First-principles data

* monoclinic HfO<sub>2</sub> in P2<sub>1</sub>/c, (Ca<sub>Hf</sub> + Ba<sub>Hf</sub>) complex: HSE06 (remark: the host may rearrange around Ba_Hf–Ca_Hf(-2); the host may rearrange around Ba_Hf(0)) association energy for Ba<sub>Hf</sub><sup>0</sup> + Ca<sub>Hf</sub><sup>2-</sup> → (Ba<sub>Hf</sub>-Ca<sub>Hf</sub>)<sup>2-</sup> (positive means attraction) 1.01 eV